formula  space group  case  method  remark  result
InCr₄Te₈  F4̄3m, No. 216  ↑↑↓↓ spin order  MS-PBEl  -  density of states within about 0.4 eV of the Fermi level 0.335 states/eV per atom; largest spin moment on one atom 3.047 μB; energy relative to the parallel start 71.80 meV per Cr atom
VNICl3  P-1  sheet, 2 layers  rVV10  -  cleavage energy 0.26 J/m²
RuMnCaO₆  P312, No. 149  T = 600 K  r2SCAN+U  metallic, and in good metals electrons carry most of the heat; the lattice part leaves out scattering by electrons, so may be too high  lattice thermal conductivity 2.8 W/(m K); isotopically pure lattice thermal conductivity 2.8 W/(m K); lattice thermal conductivity in 100 nm grains 2.4 W/(m K); lattice thermal diffusivity 0.87 mm²/s; isochoric heat capacity 3.16 MJ/(m³ K); heat capacity weighted anharmonic linewidth percent of frequency 4.9
ordered CdSn₀.₅Ge₀.₅P₂  I4̄, No. 82  -  r²SCAN  -  elastic constant (C16) 0.4 GPa
ZnFe₈Nb₃  R3m, No. 160  -  r²SCAN  -  magnetisation 1.14 T; spin polarisation at Fermi level 15 %
CaSr₂TeO₆  P2₁/c, No. 14  -  r²SCAN  -  highest polar longitudinal frequency 735 cm-1
ZnPd₂Zr₃  P4mm, No. 99  -  MACE-MPA-0 (machine-learned potential)  -  shear modulus (Hill average) 37.03 GPa; Young's modulus (Hill average) 101.0 GPa; elastic constant C11 174.4 GPa; elastic constant C12 90.63 GPa; elastic constant C13 114.0 GPa; elastic constant C33 132.8 GPa
CsIO₃  R3m, No. 160  (112̄0) surface plane, outermost layer O, subsurface CsIO  r²SCAN  -  surface energy 0.25 J/m²
ordered Mg₀.₅Zn₀.₅Se  P3m1, No. 156  vacancy on the Mg sublattice (VMg)  r2SCAN+rVV10 with HSE06 band edges  -  emission width at 300 K (electron capture at charge -1) 0.34 eV
Ru₂La₃Ge₇  Cmmm, No. 65  -  r²SCAN  -  mean interband ε2 from 800 to 2500 nm 37
PtSeTe on InSe  -  -  r2SCAN+rVV10 with HSE06 band edges  -  electron barrier from the lower sheet into the upper 0.314 eV
IrRh₃Nb₁₂  Pmmm, No. 47  -  r²SCAN  -  elastic constant (C44) 74.1 GPa; elastic constant (C55) 74.2 GPa; elastic constant (C66) 74.4 GPa
purple plague (Al₂Au)  -  substitutional Mo on the Au site (MoAu), 6.25% Mo substitution  HSE  -  density of states within about 0.4 eV of the Fermi level 0.297 states/eV per atom
Al(TeO3)F  P21/c  at 300 K  r²SCAN  -  lattice thermal conductivity within one 100 nm grain (a) 5.4 W/(m K); lattice thermal conductivity within one 100 nm grain (b) 5.5 W/(m K); lattice thermal conductivity within one 100 nm grain (c) 5.6 W/(m K)
TlTi₃N  Pm3̄m, No. 221  -  r²SCAN  -  absorption of a small sphere in water (400 to 700 nm) 12 μm²/μm³; absorption of a small sphere in water (700 to 1350 nm) 5.5 μm²/μm³
RuCoMg₂La₆  Fm3̄m, No. 225  -  r²SCAN  -  unscreened plasma energy of free electrons 3.66 eV; lowest plasmon 10.12 eV; plasmonic quality −ε1/ε2 at 633 nm 0.40; sunlight absorbed by an opaque piece 38 %; daylight through a 10 nm film 34 %; mean interband ε2 from 800 to 2500 nm 38
Zr₃SiO₈  I4̄2m, No. 121  substitutional P on the Si site (PSi), at the chemical potential limit most favorable to the defect  r2SCAN with HSE06 band edges  further charges may be stable  formation energy with Fermi level at valence band top (charge +1) -3.68 eV; formation energy with Fermi level at valence band top (charge 0) 1.16 eV; formation energy with Fermi level at valence band top (charge -1) 7.11 eV
ordered Al₀.₂₅In₀.₇₅P₀.₅As₀.₂₅Sb₀.₂₅  P1, No. 1  -  MACE-MPA-0+D3(BJ) (machine-learned potential)  without LO-TO splitting  highest zone-center phonon frequency 416 cm⁻¹
Sc₂O₂S  P6₃/mmc, No. 194  -  r²SCAN  -  energy above hull 0.0 meV/atom; cohesive energy 6.68 eV/atom; density 3.78 g/cm³
ordered CaGe₀.₅Si₀.₅N₂  I4̄, No. 82  H in an interstitial position (Hᵢ)  HSE  -  transition level above valence band (+1/-1) 3.09 eV; transition level below conduction band (+1/-1) 1.91 eV
BaHfB₂O₆  R3̄, No. 148  -  HSE  -  computed least direct gap 6.61 eV; computed band gap with spin-orbit coupling 6.60 eV; computed least direct gap with spin-orbit coupling 6.60 eV
orthorhombic BiSbSe₃  Pnma, No. 62  substitutional Ni on the Sb site (NiSb), at the chemical potential limit most favorable to the defect  r2SCAN+rVV10 with HSE06 band edges  -  formation energy with Fermi level at valence band top (charge +1) 1.21 eV; formation energy with Fermi level at valence band top (charge 0) 1.45 eV; formation energy with Fermi level at valence band top (charge -1) 1.76 eV; formation energy with Fermi level at valence band top (charge -2) 3.21 eV; formation energy with Fermi level at valence band top (charge -3) 4.46 eV
CoFeHf₂  P4/mmm, No. 123  -  r2SCAN with spin–orbit coupling  -  spin magnetisation 0.22 T
Nb₂Ba₂O₇  C2/m, No. 12  at a pressure of 16 GPa  r2SCANh  -  computed smallest direct gap 3.936 eV
Pd₈Mn₂Te  C2/m, No. 12  -  r²SCAN  -  states at the Fermi level per eV per atom of its element (Mn 3d) 0.15; states at the Fermi level per eV per atom of its element (Pd 4d) 0.33; states at the Fermi level per eV per atom of its element (Te 5s) 0.095; states at the Fermi level per eV per atom of its element (Te 5p) 0.60
ordered Sr₀.₅Ca₀.₅At₂  P2/m, No. 10  -  r2SCAN+rVV10  -  field gradient Vzz (Sr) -0.80 ×10²¹ V/m²; field gradient's asymmetry (Sr) 0.39; quadrupole coupling size (Sr) 5.87 MHz; highest NQR line (Sr) 0.966 MHz; field gradient Vzz (Ca) 0.22 ×10²¹ V/m²; field gradient's asymmetry (Ca) 0.47
PtRh  P4/nmm, No. 129  -  MACE-MPA-0 (machine-learned potential)  -  lowest optical phonon at the zone centre (negative if imaginary) 86.71 cm⁻¹
PtNiSi  P4/nmm  -  PBEsol+DMFT  -  largest lasting moment of a d shell in the paramagnet 0.000 μB; largest instantaneous moment of a d shell 0.948 μB; mass enhancement of the quasiparticles 1.084
Fe₄LaSb₁₂  Im3̄, No. 204  -  r²SCAN  -  spin moment of Fe 1.13 μB
C₁₂H₂₂O₆Zn  P1̄, No. 2  -  r2SCAN+rVV10 shifted to the HSE06 gap  -  onset of direct absorption at 1 per μm 4.46 eV; computed onset above band gap 0.20 eV; onset of direct absorption at 10 per μm 4.57 eV; direct absorption at 589 nm 0.00 per μm; efficiency of an ideal solar cell 0.5 μm thick by direct absorption 0.0 %
CrNb₅  Cmmm, No. 65  -  r²SCAN  -  lowest optical phonon at the zone centre (negative if imaginary) 124.4 cm⁻¹
BaSi₂O₄(OH)₂·2H₂O  P2₁/c, No. 14  -  r²SCAN  -  bulk modulus 46 GPa